crystal; space group; system; functional; relative DMFT spectral weight of the magnetic ions at the poorer gap edge (taken as 0 for no gap or a gap set by a wide band) [%]; electronic heat capacity coefficient by DMFT [mJ/(mol K²)]
Ti3Mn5Al; C2/m; double counting: fixed, bands: r2scan, kelvin: 600; r²SCAN+DMFT at 600 K with a fixed double counting; 0.00; 29.7
Ti5Nb3; Pmm2; -; PBEsol+DMFT at 600 K with a fixed double counting; 0.00; 41.04
ScFe2Si2; I4/mmm; -; PBEsol+DMFT at 600 K with a fixed double counting; 0.00; 61.0
Ti4CN; P21/c; -; r²SCAN+DMFT at 600 K with a fixed double counting; 0.00; 8.76